At the PBEsol level, Sr₂CdPbTe₄ in P2/m (remark: doubtful) shows an ε(0) of 28.0. According to r²SCAN, Zn5S2Te3 in I-4m2 has an ε(0) of 10.2. According to r²SCAN, Ba₃InCl₃F₆ in P6₃/m has an ε(0) of 8.6. According to PBEsol, ZnTiN2 in P3m1 has an ε(0) of 135.8. According to r2SCAN+U and HSE06, SrFeTi(PO4)3 in R3c (remark: has imaginary modes) has an ε(0) of 12.9. According to PBEsol, BAsO4 in F-43m has an ε(0) of 6.7. According to r²SCAN, CaAl2As2O7 in R32 has an ε(0) of 7.0. At the PBEsol level, In2Al5Sb7 in I-4m2 (remark: doubtful) shows an ε(0) of 14.9. According to PBEsol, ScBi₂SbS₆ in P1 has an ε(0) of 34.6. According to r²SCAN, YCuZnP₂ in P3m1 has an ε(0) of 25.0. At the r²SCAN level, K2MoO3(SeO3) in P21/c shows an ε(0) of 8.4. According to B3LYP, YAP (YAlO₃) has an ε(0) of 17.6. Experiment gives it a static permittivity of 16 (298 K). According to r²SCAN, KGaSe2 in C2/c (+1.6% biaxial strain in the (001) plane) has an ε(0) of 8.1. According to PBEsol, BeZnTe₂ in Pmn2₁ has an ε(0) of 10.1. According to PBEsol, langasite-type Sr₃Al₃Si₂NbO₁₄ has an ε(0) of 12.5. According to r²SCAN, Al₂O₃ in C2/m has an ε(0) of 8.4. As measured, Al2O3 (corundum, R-3c) has a static permittivity of 9.8 (substrate ceramic). At the HSE06 level, chalcopyrite AgGaS₂ in I-42d shows an ε(0) of 8.6. Measurements on it find a static permittivity of 8.37 (chalcopyrite). According to r²SCAN, Mg₂Cd₃S₂Se₃ in R3m has an ε(0) of 8.3. According to B3LYP, BaMgO₂ in P3₁21 has an ε(0) of 12.5. According to r2SCAN+U and HSE06, ZnMn₂O₄ in I4₁/a has an ε(0) of 10.8. At the r²SCAN level, scheelite-type AgTcO₄ in I4₁/a shows an ε(0) of 9.0. According to r²SCAN, ZrPN₃ in C2/c has an ε(0) of 20.5. According to LDA, Al2BiSbO8 in Cmmm (remark: doubtful) has an ε(0) of 13.1. At the PBEsol level, FrGaO2 in I-42d shows an ε(0) of 13.8.